Simulation summary

| crystal | space group | theory | result |
|---|---|---|---|
| Cs2HgF6 | P63mc | HSE06 | theoretical direct band gap 2.65 eV; bandgap calculated with spin–orbit coupling (SOC) 2.56 eV |
| BaLaTi₂N₅ | P4/mmm | r²SCAN | density 5.702 g/cm3; average nearest-neighbour interatomic distance 2.146 Å; a 3.976 Å; c-axis lattice parameter 8.141 Å; mean distance d_avg of the 2 nearest atoms from the N site 2.019 Å |
| Bi₆Ti₃TeO₁₈ | P1 | r²SCAN | hole mass along an axis tilted 18° from [11̄0] 3.6 m_0; hole mass along an axis tilted 18° from [110] 6.1 m_0; hole effective mass mh* at 3° from the (001) normal 30 m_0 |
| Cs₃ZnF₅ | I4/mcm | r²SCAN | effective mass of holes in the a–b plane 2.0 m_0 |
| FeScO₃ | Pnma | HSE06 | theoretical band-gap energy 3.56 eV |
| Sc₅Si₃ | P6₃/mcm | r²SCAN | F_vib including zero-point energy at 50 K 41 meV atom⁻¹; F_vib including zero-point energy at 100 K 39 meV atom⁻¹; F_vib including zero-point energy at 200 K 26 meV atom⁻¹; F_vib including zero-point energy at 298 K 4 meV atom⁻¹; F_vib including zero-point energy at 600 K -107 meV atom⁻¹; F_vib including zero-point energy at 1000 K -312 meV atom⁻¹ |
| PdAl₆Si₂ | P6̄2m | r²SCAN | resistivity–mean free path product along the worst axis 19.8 ×10⁻¹⁶ Ω m² |
| Al₃P₂As | C2/m | PET-OMAD-S (machine-learned potential) | arithmetic mean of the Voigt and Reuss shear moduli 35.04 GPa; Hill Young's modulus EH 90.01 GPa; Poisson's ratio (Voigt–Reuss–Hill average) 0.284; Vickers hardness (empirical model) 5.292 GPa; polycrystalline longitudinal sound velocity 6.497 km s⁻¹; transverse acoustic velocity vT in polycrystalline form 3.567 km s⁻¹ |
| Ca₃CePu₂N₆ | C2/m | r²SCAN | Pu 5f orbital occupancy per atom 4.9; barycentre of the filled part of the Pu 5f band referenced to the valence band edge Ev -1.41 eV; N 2p orbital occupancy per atom 4.1; barycentre of the filled part of the N 2p band referenced to the valence band edge Ev -2.42 eV |
| HfVMo | Imma | r²SCAN | elastic shear modulus 53 GPa; Young's modulus 144 GPa |
| NaSi₆ | Cmcm | r²SCAN | interband contribution to ε2 at 3 eV 15; interband contribution to ε2 at 5 eV 13 |
| gamma-CaP₂O₆ | - | r²SCAN | second-order elastic constant C44 38.9 GPa; second-order elastic constant C55 39.1 GPa; second-order elastic constant C66 35.7 GPa; second-order elastic constant C15 6.3 GPa; second-order elastic constant C25 2.2 GPa; second-order elastic constant C35 13.3 GPa |
| Ca4PdIn | C2/c | r²SCAN | a 9.210 Å; b-axis lattice constant 14.01 Å; c-axis lattice parameter 6.053 Å; density 3.465 g/cm3; average nearest-neighbour interatomic distance 3.076 Å; β (conventional cell) 110.5 ° |
| BaCaMgF₆ | P3̄1c | r²SCAN | unsigned quadrupole coupling constant (QCC) of Ca 2.50 MHz; highest pure quadrupole resonance frequency of calcium 0.536 MHz; principal EFG component Vzz at the Mg site 0.094 ×10²¹ V/m²; electric field gradient asymmetry η at the magnesium nucleus 0.00; unsigned quadrupole coupling constant (QCC) of Mg 0.451 MHz; highest pure quadrupole resonance frequency of magnesium 0.135 MHz |
| TaAuBe | Pnma | r²SCAN | compression modulus 205 GPa |
| Cu₈TeS₅ | F4̄3m | r²SCAN | wavelength of the dip in reflectivity 640 nm; reflectance at the local minimum of the reflection spectrum 7 % |